Calculated properties

[r²SCAN+rVV10] Li2CsCl3 (#60): mean Bader charge on cesium atoms = 0.87 e, mean Bader charge on lithium atoms = 0.90 e, mean Bader charge on chlorine atoms = -0.89 e
[r²SCAN+rVV10] Ga2RaTe4 (#97): mean Bader charge on radium atoms = 1.48 e, mean Bader charge on gallium atoms = 0.71 e, mean Bader charge on tellurium atoms = -0.73 e
[r²SCAN+U+rVV10] NaFe2I2Br6 (P-1): mean Bader charge on sodium atoms = 0.88 e, mean Bader charge on iron atoms = 1.36 e, mean Bader charge on iodine atoms = -0.15 e, mean Bader charge on bromine atoms = -0.55 e
[r²SCAN+rVV10] C5H8BF3N2 (#11): mean Bader charge on carbon atoms = 0.40 e, mean Bader charge on hydrogen atoms = 0.11 e, mean Bader charge on boron atoms = 2.42 e, mean Bader charge on nitrogen atoms = -1.33 e, mean Bader charge on fluorine atoms = -0.86 e